DFT results

- stillwellite-(Ce) (CeSiBO5): r2SCAN+U total magnetic moment per formula unit 1.00 μ_B
- tetragonal CuNiCo6Al4 (No. 139): GGA-PBEsol (remark: another spin order may be lower) total magnetic moment per formula unit 3.00 μ_B
- CsRhBr3 (Pm-3m): r²SCAN total magnetic moment per formula unit 1.0 μ_B
- monoclinic CoInO4 (No. 14): LDA (remark: another spin order may be lower) total magnetic moment per formula unit 2.01 μ_B
- tetragonal Cs3MgIBr4 (No. 140): r²SCAN total magnetic moment per formula unit 0.00 μ_B
- rutile MoO2 (P42/mnm): GGA-PBEsol total magnetic moment per formula unit 1.84 μ_B
- tetragonal Fe5N (No. 87): r²SCAN total magnetic moment per formula unit 13.44 μ_B
- hexagonal Mg5Hg3 (No. 193): r2SCAN+rVV10 total magnetic moment per formula unit 0.00 μ_B
- orthorhombic NaSrAuHgAs2 (No. 51): GGA-PBEsol total magnetic moment per formula unit 0.00 μ_B
- β-nickel diarsenate: PBE+U total magnetic moment per formula unit 0.00 μ_B
- tetragonal PbHg6Al8Te20 (No. 82): r²SCAN total magnetic moment per formula unit 0.00 μ_B
- cubic Zn2W3O8 (No. 198): r2SCANh total magnetic moment per formula unit 0.00 μ_B
- B19 TiAu (No. 51): WC (remark: other calculations of this phase find no net moment) total magnetic moment per formula unit 0.53 μ_B
- PaAs2 (P4/nmm): rev-vdW-DF2 total magnetic moment per formula unit 0.00 μ_B
- SrZnGa (P63/mmc): r²SCAN total magnetic moment per formula unit 0.00 μ_B
- hexagonal Cr2InC (No. 194): GGA-PBEsol (remark: other calculations of this phase find no net moment) total magnetic moment per formula unit 1.31 μ_B
- monoclinic hafnium tungstate (No. 15): r²SCAN total magnetic moment per formula unit 0.00 μ_B
- orthorhombic CdIn2GeN4 (No. 31): r²SCAN total magnetic moment per formula unit 0.00 μ_B
- tetragonal MnIn2I4 (No. 121): r2SCAN+U+rVV10 total magnetic moment per formula unit 0.00 μ_B
- CaTaB4 (P6/mmm): r²SCAN total magnetic moment per formula unit 0.00 μ_B
- orthorhombic BaHgO2 (No. 18): GGA-PBEsol total magnetic moment per formula unit 0.00 μ_B
- tetragonal Fe8Pt (No. 139): r²SCAN total magnetic moment per formula unit 22.04 μ_B
- monoclinic Ru2VO6 (No. 7): r2SCAN+U (remark: the magnetic order is undecided) total magnetic moment per formula unit 0.44 μ_B
- orthorhombic CsCuS2 (No. 63): r²SCAN total magnetic moment per formula unit 0.00 μ_B